ScRu2Sn (Fm-3m)
functional: r2SCAN
L* value: 75
CIELAB red-green coordinate a*: -1
color parameter b*: 12
CIELAB chroma C*: 12

SmAlGe (I41md)
functional: r2SCAN
L* value: 77
CIELAB red-green coordinate a*: -1
color parameter b*: 7
CIELAB chroma C*: 7

FeCo6Ge (P-6m2)
functional: r2SCAN
L* value: 84
CIELAB red-green coordinate a*: -1
color parameter b*: -1
CIELAB chroma C*: 1

Y6Zn5Ge (Cmmm)
functional: r2SCAN
L* value: 78
CIELAB red-green coordinate a*: 1
color parameter b*: 1
CIELAB chroma C*: 1

Sr3Ge4 (Immm)
functional: r2SCAN
L* value: 65
CIELAB red-green coordinate a*: 0.00
color parameter b*: -12
CIELAB chroma C*: 12

Zr2Zn16In (R3m)
functional: r2SCAN
L* value: 79
CIELAB red-green coordinate a*: 4
color parameter b*: -4
CIELAB chroma C*: 5

Nb4ZnGa (P4/mcc)
functional: r2SCAN
L* value: 80
CIELAB red-green coordinate a*: 2
color parameter b*: 1
CIELAB chroma C*: 2

ScPtAs (F-43m)
functional: r2SCAN
L* value: 73
CIELAB red-green coordinate a*: -1
color parameter b*: -1
CIELAB chroma C*: 1

La3Rh2Sn7 (Cmmm)
functional: r2SCAN
L* value: 78
CIELAB red-green coordinate a*: -1
color parameter b*: 4
CIELAB chroma C*: 4

Ni8ZnP2 (P-1)
functional: r2SCAN
L* value: 78
CIELAB red-green coordinate a*: 2
color parameter b*: 5
CIELAB chroma C*: 5

Ti3NSe (Cmcm)
functional: r2SCAN
L* value: 79
CIELAB red-green coordinate a*: 1
color parameter b*: 3
CIELAB chroma C*: 3

Fe2Pd3Pt (Cmmm)
functional: r2SCAN
L* value: 83
CIELAB red-green coordinate a*: 0.00
color parameter b*: 0.00
CIELAB chroma C*: 0.00